Formula & Space group & Theory & T$_c$ assuming an effective Coulomb repulsion μ* of 0.10 [K] & T$_c$ assuming an effective Coulomb repulsion μ* of 0.16 [K] \\
\hline
Y$_3$In$_5$ & Cmcm & DFT (r2SCAN) & 0.30 & 0.00 \\
CuAl2-type Ta$_2$Ni & I4/mcm & DFT (r2SCAN) & 2.6 & 0.94 \\
SrZnSi & P6$_3$/mmc & DFT (r2SCAN) & 0.00 & 0.00 \\
Sr$_2$Ca$_6$Ir & Fm$\bar{3}$m & PBEsol + spin-orbit coupling & 0.00 & 0.00 \\
Cu$_4$Al & P2$_1$3 & DFT (r2SCAN) & 0.00 & 0.00 \\
Y2Cu2In & P4/mbm & DFT (r2SCAN) & 2.3 & 0.84 \\
ScRuGa3 & Pm-3m & DFT (r2SCAN) & 0.00 & 0.00 \\
Ba$_2$PdPtIn$_4$ & Amm2 & PBEsol + spin-orbit coupling & 0.00 & 0.00 \\
BaPt & P6$_3$/mmc & DFT (r2SCAN) & 0.00 & 0.00 \\
Ti$_6$O & P$\bar{3}$1c & DFT (r2SCAN) & 1.7 & 0.43 \\
ZrRu$_2$ & P6$_3$/mmc & DFT (r2SCAN) & 9.5 & 5.9 \\
SrSn & Cmcm & DFT (r2SCAN) & 0.00 & 0.00 \\
SrYRh$_4$ & F$\bar{4}$3m & DFT (r2SCAN) & 0.99 & 0.19 \\
LiCaSn & P$\bar{6}$m2 & DFT (r2SCAN) & 0.00 & 0.00 \\
HfGeSe & P4/nmm & DFT (r2SCAN) & 0.00 & 0.00 \\
Sc$_3$ZnO & Pm$\bar{3}$m & DFT (r2SCAN) & 0.00 & 0.00 \\
CrB-type niobium monoboride & Cmcm & DFT (r2SCAN) & 0.00 & 0.00 \\
La$_2$Rh$_4$GaGe$_3$ & P$\bar{4}$m2 & DFT (r2SCAN) & 5.4 & 3.3 \\